SnSiO4 [P21/c] by rigid-ion Morse (force field) => unit cell volume (12 atoms) 120.8 Å³
AlB5N6 [P3m1] by r²SCAN+D3(BJ) => unit cell volume 124.2 Å³, number of atoms in the cell 12, volume per atom 10.35 Å³
CsYS2 [R-3m] by SCAN => unit cell volume (hexagonal axes) 347.8 Å³, number of formula units Z 3
CoPdMn [P-3m1] by DFT (PBEsol) (remark: not the ground state) => unit cell volume 74.77 Å³, number of atoms in the cell 6
Heusler AlNbCo2 [Fm-3m] by r2SCAN meta-GGA => unit cell volume 208.8 Å³, number of formula units Z 4, volume per atom 13.05 Å³
BaPbSn2O6 [P42/mcm] by SevenNet-0 (machine-learned potential) => unit cell volume 287.5 Å³, number of atoms in the cell 20, volume per atom 14.37 Å³
GaNi2Sc3 [P4/mmm] by DFT (PBEsol) => unit cell volume (6 atoms) 97.42 Å³
AlZn2LiSe4 [I-4] by DFT-LDA => unit cell volume (16 atoms) 346.4 Å³, volume per atom 21.65 Å³
Fe4Co8GaGe3 [R-3m] by r2SCAN meta-GGA => unit cell volume (hexagonal axes) 553.4 Å³, number of atoms in the cell 48
orthorhombic AgCsCl2 by HSEsol => unit cell volume 462.1 Å³, number of atoms in the cell 16
ScNa2O6Cl [R-3] by rVV10 => unit cell volume (hexagonal axes) 314.8 Å³, number of formula units Z 3
CsAsP2O8 [R-3] by r2SCAN meta-GGA => unit cell volume (hexagonal axes) 524.9 Å³, number of formula units Z 3
Al3IrTa2 [P63/mmc] by r2SCAN meta-GGA => unit cell volume 183.0 Å³, number of formula units Z 2, volume per atom 15.25 Å³
Cs2Hf2CP2 [I4/mmm] by r²SCAN+rVV10 => unit cell volume 358.4 Å³, number of atoms in the cell 14, volume per atom 25.60 Å³
TiZr3N4 [Pmmm] by PET-MAD-S 1.6 (machine-learned potential) => unit cell volume 92.64 Å³, number of atoms in the cell 8, volume per atom 11.58 Å³
TaC2O6 [P1] by r²SCAN+rVV10 => unit cell volume (Z = 8) 929.5 Å³